CdZn₃Se₂Te₂ in P3m1, no. 156, (11-20) slab, 8.4 Å thick film | r²SCAN | surface electron affinity 3.6 eV
CuGaSnS4 in I-4, (001) surface, ending in half a plane of Ga over 2 S, from the bulk band edges | HSE | surface electron affinity 5.0 eV
BeP₂ (beryllium diphosphide) in C2/c, no. 15, (001) slab, 11.2 Å thick film | r²SCAN | surface electron affinity 3.7 eV
La₂SnS₅ in Pbam, no. 55, (010) slab, terminated by S over La, from the bulk band edges | HSE | surface electron affinity 4.0 eV
Ge3(PO4)F3 in P1, (1-11) surface, ending in F (out of OF) over O, from the bulk band edges | HSE | surface electron affinity 2.6 eV
Sn₂S₃ (ditin trisulfide) in P2₁/m, no. 11, (001) slab, terminated by S over Sn, from the bulk band edges | r2SCAN+rVV10 | surface electron affinity 5.1 eV; vs lab value: Sn2S3 (Pnma): surface electron affinity = 3.56 eV (single crystal, 300 K, XPS and IPES)
ZnBe₃Se₄ in P-43m, no. 215, (110) slab, terminated by ZnBeSe₂ over Se, from the bulk band edges | r²SCAN | surface electron affinity 2.8 eV
SrGe₂O₅ in C2/c, no. 15, (100) slab, terminated by O over O and SrGe₂O, from the bulk band edges | r²SCAN | surface electron affinity 3.7 eV
La₃Au₃Bi₄ in I-43d, no. 220, (100) slab, terminated by LaAu over 2 Bi, from the bulk band edges | r2SCAN+rVV10 | surface electron affinity 3.6 eV
AlZrSbO₆ in P4₂nm, no. 102, (111) slab, terminated by O over Sb, from the bulk band edges | r²SCAN | surface electron affinity 3.8 eV
rutile-type palladium difluoride, (102) slab, terminated by F over Pd, from the bulk band edges | r²SCAN | surface electron affinity 5.3 eV
paraelectric tin hexathiohypodiphosphate, (010) slab, terminated by S over S, from the bulk band edges | r²SCAN | surface electron affinity 4.1 eV
C12H10O2PbS2 in P21/c, (101) surface, ending in H over half a plane of H4C2O2, 2 C and H, from the bulk band edges | HSE | surface electron affinity 3.5 eV
RbPbIO6 in P6322, (10-12) surface, ending in O over O, from the bulk band edges | HSE | surface electron affinity 5.0 eV
Ba₃SrTi₄O₁₂ in I4mm, no. 107, (100) slab, terminated by half a plane of Ti₄O₈ over Ba₃SrO₄, from the bulk band edges | HSE | surface electron affinity 3.2 eV
SrYBS4 in P21/m, (110) surface, ending in B over half a plane of S and 2 S, from the bulk band edges | HSE | surface electron affinity 3.6 eV
Ba₄ErRu₃O₁₂ in Cm, no. 8, (11-1) slab, terminated by BaO₃ over Ru, from the bulk band edges | r²SCAN (remark: 4f levels left out) | surface electron affinity 3.4 eV
Mg₆Ge₂Si in Immm, no. 71, (001) slab, terminated by half a plane of Mg₂Si over Mg₂Ge, from the bulk band edges | HSE | surface electron affinity 3.4 eV
NaNdO₂ in I4₁/amd, no. 141, (100) slab, terminated by NaNdO₂ over NaNdO₂, from the bulk band edges | HSE (remark: 4f levels left out) | surface electron affinity 0.2 eV
NaNb₆O₁₅F in Amm2, no. 38, (010) slab, terminated by Nb₂O₃ over O, from the bulk band edges | HSE | surface electron affinity 5.7 eV
CsMnI₃ (cesium manganese triiodide) in P6₃/mmc, no. 194, (10-10) slab, terminated by CsI over 2 I, from the bulk band edges | HSE | surface electron affinity 1.8 eV
Hg₂CdS₃ in Cc, no. 9, (13-3) slab, terminated by Hg₂CdS₃ over Hg₂CdS₃, from the bulk band edges | HSE | surface electron affinity 5.4 eV
Sn₂Nb₂O₇ in C2/m, no. 12, (11-1) slab, terminated by 2 O over SnNb, from the bulk band edges | r²SCAN | surface electron affinity 5.0 eV
HgGa₄Sb₄Te in R3m, no. 160, (0001) slab, terminated by half a plane of Hg over Sb, from the bulk band edges | r2SCAN+rVV10 | surface electron affinity 4.3 eV